First-principles data

We ran DFT-r2SCAN on orthorhombic HfZrSb (space group Pnma, No. 62) and found that its volume of the unit cell is 267.4 Å³ and its number of atoms in the cell is 12. We ran SevenNet-l3i5 (machine-learned potential) on Hg2CdO3 (space group Cmc21) and found that its volume of the unit cell is 424.6 Å³ and its number of formula units Z is 4. We ran GAM on orthorhombic Ni₄Ag (space group Immm, No. 71) and found that its volume of the unit cell is 126.6 Å³, its number of formula units Z is 2 and its volume per atom is 12.66 Å³. When monoclinic Nb₂Pt₂Ag₅Pd₃ (space group Cm, No. 8) is calculated with DFT-PBEsol, the volume of the unit cell (24 atoms) is 378.7 Å³.